First-principles data

HSE06 hybrid DFT gives Al<sub>4</sub>InPSb<sub>4</sub> (space group I-4, #82) a volume of the conventional unit cell (20 atoms) of 563.7 Å³.
HISS gives Sc<sub>2</sub>IrPd intermetallic (space group P4/mmm, #123) a unit-cell volume (4 atoms) of 68.67 Å³.
PET-OMat-S (machine-learned potential) predicts that the barium nickel palladium phosphide Ba<sub>2</sub>Ni<sub>3</sub>PdP<sub>8</sub> (space group P-4m2, #115) has a unit-cell volume of 257.7 Å³ and a number of formula units Z of 1.
r2SCAN meta-GGA gives the titanium chromium gallium germanide Ti<sub>3</sub>Cr<sub>3</sub>GaGe<sub>2</sub> (space group Pnma, #62) a unit cell volume of 547.6 Å³ and a number of formula units Z of 4.
vdW-DF3-opt1 gives GaNOZn (space group Pmc2<sub>1</sub>, #26) a volume of the conventional unit cell of 93.25 Å³ and a number of atoms in the cell of 8.
r2SCAN meta-GGA predicts that the lithium copper fluoride Li<sub>3</sub>Cu<sub>2</sub>F<sub>7</sub> (space group Cmc2<sub>1</sub>, #36) has a volume of the unit cell of 486.7 Å³, a number of atoms in the cell of 48 and a volume per atom of 10.14 Å³.
r2SCAN meta-GGA gives the yttrium zinc phosphide Y<sub>6</sub>Zn<sub>23</sub>P (space group Fm-3m, #225) a unit-cell volume (Z = 4) of 2027 Å³.
DFT (PBEsol) predicts that monoclinic Sr2CP2BrI (space group #8) has a unit cell volume (14 atoms) of 426.1 Å³.
r2SCAN meta-GGA gives SrCoSn<sub>3</sub> intermetallic (space group I4mm, #107) a unit cell volume of 242.2 Å³ and a number of formula units Z of 2.
r2SCAN meta-GGA predicts that the iron copper oxide FeCuO<sub>3</sub> (space group R-3, #148) (remark: not the ground state) has a volume of the conventional unit cell (hexagonal axes) of 278.6 Å³ and a number of formula units Z of 6.
r2SCAN meta-GGA gives ZrRu8 (space group I4/mmm) a unit cell volume (18 atoms) of 260.2 Å³.
DFT (PBEsol) predicts that the barium vanadium nickel arsenide BaVNiAs<sub>2</sub> (space group I-4m2, #119) has a conventional cell volume (10 atoms) of 202.4 Å³.
DFT (PBEsol) predicts that thiogallate-type Al<sub>2</sub>CdSe<sub>4</sub> has a conventional cell volume of 353.5 Å³ and a number of formula units Z of 2.
PET-MAD (a learned potential that was trained on r²SCAN), at its own relaxed structure and not DFT's gives stibnite (S<sub>3</sub>Sb<sub>2</sub>) a unit cell volume (Z = 4) of 521.0 Å³ and a volume per atom of 26.05 Å³.
r2SCAN meta-GGA gives Gd<sub>2</sub>O<sub>2</sub>Te (space group I4/mmm, #139) a unit cell volume (Z = 2) of 198.2 Å³ and a volume per atom of 19.82 Å³.
HSE06 hybrid DFT gives melilite-type Ba<sub>2</sub>CuGe<sub>2</sub>O<sub>7</sub> a unit cell volume (Z = 2) of 394.0 Å³.
DFT (PBEsol) gives Sc2Nb2InC3 (space group P63/mmc) a unit cell volume (16 atoms) of 225.4 Å³ and a volume per atom of 14.09 Å³.
DFT (PBEsol) gives ScRh<sub>2</sub>Pb intermetallic (space group Fm-3m, #225) a unit cell volume of 269.0 Å³ and a number of formula units Z of 4.
N12 gives the tantalum carbide Ta<sub>6</sub>C<sub>5</sub> (space group C2/m, #12) a cell volume of 255.2 Å³ and a number of atoms in the cell of 22.
r²SCAN+rVV10 gives LiAl5As4S2 (space group Pmc21) a volume of the unit cell of 523.2 Å³ and a number of formula units Z of 2.
DFT (PBEsol) gives TiAlIr<sub>2</sub>Co<sub>8</sub> intermetallic (space group P-4m2, #115) a volume of the unit cell of 140.3 Å³ and a number of atoms in the cell of 12.
DFT (PBEsol) gives Ga3AlP2As2 (space group Fmm2) a cell volume of 1393 Å³, a number of formula units Z of 8 and a volume per atom of 21.77 Å³.
SCAN+rVV10 predicts that LaSbS2F2 (space group Pmn21) has a unit-cell volume (Z = 2) of 228.0 Å³.
r2SCAN meta-GGA gives Sr3Ge4 (space group Immm) a unit-cell volume of 382.6 Å³ and a number of formula units Z of 2.